Formula	Space group	Theory	Result
C₆H₂Br₂N₂O	No. 19	r²SCAN+D3(BJ)	cell volume V 729.4 Å³; number of formula units Z 4
Ga₄CdP₄Se	No. 160	r²SCAN	cell volume V (hexagonal axes) 649.1 Å³; number of formula units Z 3
FeAl (iron monoaluminide)	No. 198	revTPSS	cell volume 100.2 Å³; number of formula units Z 4
C (carbon)	No. 148	PBEsol	unit cell volume (hexagonal axes, 24 atoms) 132.6 Å³; volume per atom 5.525 Å³
Ga₂HgTe₂Se₂	No. 1	HSE06	volume of the conventional unit cell (Z = 1) 206.9 Å³; volume per atom 29.56 Å³
SnCd₆O₈	No. 225	SevenNet-l3i5 (machine-learned potential)	cell volume V 861.6 Å³; number of atoms in the cell 60
hcp strontium	-	SevenNet-l3i5 (machine-learned potential)	unit cell volume (2 atoms) 109.9 Å³
PdNiP	P4/nmm	PBEsol	cell volume 75.10 Å³; number of formula units Z 2